Calculations on rutile germanium(IV) oxide [P42/mnm, No. 136] (under +1.5% shear between [001] and [110]) with SevenNet-l3i5+D3(BJ) (machine-learned potential) yield a minimum optical phonon frequency ω_min at the Γ point (imaginary modes negative) of 146.9 1/cm. With DFT-PBEsol, we obtain for Cs5F4Cl [C2/m, No. 12] (under +1.12% shear between [100] and [010]) a minimum optical phonon frequency ω_min at the Γ point (imaginary modes negative) of 31.49 1/cm, an average ε∞ of 2.463 and a n∞ (orientational average) of 1.569. Calculations on In5Sn [Cmmm] with PET-OMAD-S (machine-learned potential) yield a minimum optical phonon frequency ω_min at the Γ point (imaginary modes negative) of 38.96 1/cm. Calculations on BaAg2SnS2Se2 [C2] (-1% biaxial strain in the (001) plane) with DFT-HSE06 yield a minimum optical phonon frequency ω_min at the Γ point (imaginary modes negative) of 38.88 1/cm. Calculations on MgLu2RhO6 [R-3] with DFT-PBEsol yield a minimum optical phonon frequency ω_min at the Γ point (imaginary modes negative) of 102.7 1/cm. With PET-MAD-S 1.6 (machine-learned potential), we obtain for ordered NaBr0.2I0.8 [I4/mmm, No. 139] a minimum optical phonon frequency ω_min at the Γ point (imaginary modes negative) of 30.39 1/cm. With DFT-PBEsol, we obtain for Au2Pd3Sr [P6/mmm, No. 191] a minimum optical phonon frequency ω_min at the Γ point (imaginary modes negative) of 40.52 1/cm, a basal-plane ρe-ph at 300 K of 26.26 μΩ cm, a phonon resistivity ρph parallel to c at T = 300 K of 10.31 μΩ cm, an EPC constant λ of 0.272 and a conduction-electron mean free path at 300 K of 10.75 nm. With SevenNet-0+D3(BJ) (machine-learned potential), we obtain for Mg4Cd2SOTe4 [C2, No. 5] a minimum optical phonon frequency ω_min at the Γ point (imaginary modes negative) of 29.99 1/cm. With DFT-r2SCAN, we obtain for NiZn8 [I4/mmm] a minimum optical phonon frequency ω_min at the Γ point (imaginary modes negative) of 104.7 1/cm. With DFT-HSE06, we obtain for Al2NiFe [P4/mmm, No. 123] (in the FePdAl2 lattice) a minimum optical phonon frequency ω_min at the Γ point (imaginary modes negative) of 163.7 1/cm. Calculations on PdV5 [Cmmm, No. 65] with HSE03 yield a minimum optical phonon frequency ω_min at the Γ point (imaginary modes negative) of 148.6 1/cm. Calculations on CuTi2ZrN [P4/mmm, No. 123] with HSEsol+SOC yield a minimum optical phonon frequency ω_min at the Γ point (imaginary modes negative) of 104.7 1/cm. Calculations on Bi4Te4I3Cl [Cm, No. 8] with rVV10 yield a minimum optical phonon frequency ω_min at the Γ point (imaginary modes negative) of 18.44 1/cm. Calculations on Al5P2As2Sb [Imm2, No. 44] with PET-OMAD-S (machine-learned potential) yield a minimum optical phonon frequency ω_min at the Γ point (imaginary modes negative) of 60.05 1/cm, an average lattice thermal conductivity at 300 K of 23.79 W/mK and a κl,avg (300 K, no isotope scattering) of 23.94 W/mK. Calculations on FeV3Nb2 [R-3m, No. 166] (+1.5% biaxial strain parallel to (0001)) with DFT-HSE06 yield a minimum optical phonon frequency ω_min at the Γ point (imaginary modes negative) of 119.5 1/cm. With DFT-HSE06, we obtain for HgCs2GeSe4 [I-4, No. 82] a minimum optical phonon frequency ω_min at the Γ point (imaginary modes negative) of 15.83 1/cm. Calculations on SnCdAsSb [R3m, No. 160] with BLYP yield a minimum optical phonon frequency ω_min at the Γ point (imaginary modes negative) of 40.41 1/cm. Calculations on hafnium germanate [Cmmm, No. 65] with DFT-r2SCAN yield a minimum optical phonon frequency ω_min at the Γ point (imaginary modes negative) of 140.7 1/cm. With rVV10, we obtain for Ti2ZrSe6 [P-3m1, No. 164] a minimum optical phonon frequency ω_min at the Γ point (imaginary modes negative) of 23.62 1/cm. With PET-MAD-S 1.6 (machine-learned potential), we obtain for In3BP4 [R3m] a minimum optical phonon frequency ω_min at the Γ point (imaginary modes negative) of 44.27 1/cm. Calculations on Ba2LaTaO6 [C2/m] (at 2.5 GPa) with DFT-HSE06 yield a minimum optical phonon frequency ω_min at the Γ point (imaginary modes negative) of 66.35 1/cm. With PET-OMAD-S (machine-learned potential), we obtain for Y2InAlN4 [P3m1] a minimum optical phonon frequency ω_min at the Γ point (imaginary modes negative) of 51.73 1/cm. Calculations on rock-salt SrO [Fm-3m] (-2.4% uniaxial strain along [111]) with DFT-PBEsol yield a minimum optical phonon frequency ω_min at the Γ point (imaginary modes negative) of 210.0 1/cm, an average ε∞ of 3.895, a n∞ (orientational average) of 1.974 and a linear birefringence (e-ray index minus o-ray index) of -0.011. Measurements on unstrained SrO (Fm-3m) find an electronic permittivity of 3.3 (from n squared) and a refractive index of 1.871 (at 589 nm). With HSEsol, we obtain for Pt3YP [P4mm, No. 99] (-3% biaxial strain parallel to (001)) a minimum optical phonon frequency ω_min at the Γ point (imaginary modes negative) of 87.78 1/cm. Calculations on La2ZnN2 [I4/mmm, No. 139] with DFT-PBEsol yield a minimum optical phonon frequency ω_min at the Γ point (imaginary modes negative) of 117.0 1/cm, a basal-plane ρe-ph at 300 K of 43.11 μΩ cm, a phonon resistivity ρph parallel to c at T = 300 K of 23.61 μΩ cm, an EPC constant λ of 0.569 and a conduction-electron mean free path at 300 K of 4.974 nm. With r2SCAN+D3(BJ), we obtain for LaOH [R-3m, No. 166] a minimum optical phonon frequency ω_min at the Γ point (imaginary modes negative) of 98.94 1/cm, an average ε∞ of 4.391, a n∞ (orientational average) of 2.095 and a linear birefringence (e-ray index minus o-ray index) of -0.026. With DFT-PBEsol, we obtain for Cd2YSbO6 [R3] (on the lattice of Cd2YBiO6) a minimum optical phonon frequency ω_min at the Γ point (imaginary modes negative) of 79.80 1/cm, an average ε∞ of 4.796, a n∞ (orientational average) of 2.190 and a linear birefringence (e-ray index minus o-ray index) of -0.057. Calculations on MoReS4 [Amm2, No. 38] with r2SCAN+D3(BJ) yield a minimum optical phonon frequency ω_min at the Γ point (imaginary modes negative) of 134.5 1/cm. With DFT-r2SCAN, we obtain for ordered Ga0.4Al0.6P [R3m, No. 160] (under 1 GPa pressure) a minimum optical phonon frequency ω_min at the Γ point (imaginary modes negative) of 68.46 1/cm, an average ε∞ of 8.073, a n∞ (orientational average) of 2.841 and a linear birefringence (e-ray index minus o-ray index) of -0.017. With PET-OMAD-S (machine-learned potential), we obtain for V2W4CN5 [P3m1, No. 156] a minimum optical phonon frequency ω_min at the Γ point (imaginary modes negative) of 67.56 1/cm. Calculations on chalcopyrite cadmium germanium diarsenide (under 2 GPa pressure) with PET-MAD-S 1.6+D3(BJ) (machine-learned potential) yield a minimum optical phonon frequency ω_min at the Γ point (imaginary modes negative) of 45.05 1/cm. With PET-OMAD-S (machine-learned potential), we obtain for ordered AlP0.5Sb0.5 [Cm, No. 8] (in the Ga2PSb lattice) a minimum optical phonon frequency ω_min at the Γ point (imaginary modes negative) of 50.88 1/cm.